Calculated properties

Task: estimate the GFN1-xTB (tight binding) result for ordered AlP0.75As0.25 (space group P-4m2).
Answer: lowest Γ-point phonon frequency excluding acoustic modes (imaginary reported as negative) 75.59 cm-1

Q: What does PET-OMat-S (machine-learned potential) give for Fe2CoPd (space group P4/mmm) (-3% biaxial strain in the (001) plane)?
A: The lowest Γ-point phonon frequency excluding acoustic modes (imaginary reported as negative) is 107.8 cm-1.

Q: What does PET-OMat-S (machine-learned potential) give for MnCo6Ni5 (space group P3m1)?
A: The lowest Γ-point phonon frequency excluding acoustic modes (imaginary reported as negative) is 37.87 cm-1.

Q: What does DFT (PBE) give for hexagonal tungsten carbide (+1% biaxial strain in the (0001) plane)?
A: The lowest Γ-point phonon frequency excluding acoustic modes (imaginary reported as negative) is 563.1 cm-1.

Task: estimate the DFT (PBE) result for tetragonal molybdenum digermanide (-0.5% biaxial strain in the (001) plane).
Answer: lowest Γ-point phonon frequency excluding acoustic modes (imaginary reported as negative) 177.4 cm-1

Task: estimate the DFT (PBEsol) result for LaScO3 (space group P-6m2).
Answer: lowest Γ-point phonon frequency excluding acoustic modes (imaginary reported as negative) 109.1 cm-1, orientation-averaged phonon thermal conductivity at room temperature 9.956 W/mK, phonon thermal conductivity perpendicular to the c-axis at room temperature 8.901 W/mK, c-axis κ_lat at room temperature 12.06 W/mK, orientation-averaged phonon thermal conductivity at room temperature for isotopically pure material 9.959 W/mK and relative permittivity ε_r (electronic contribution, averaged over directions) 4.006

Task: estimate the DFT (PBEsol) result for cubic lithium sulfide.
Answer: lowest Γ-point phonon frequency excluding acoustic modes (imaginary reported as negative) 338.0 cm-1

Task: estimate the PET-OMat-S (machine-learned potential) result for RhPtRuAl3 (space group P4mm).
Answer: lowest Γ-point phonon frequency excluding acoustic modes (imaginary reported as negative) 87.88 cm-1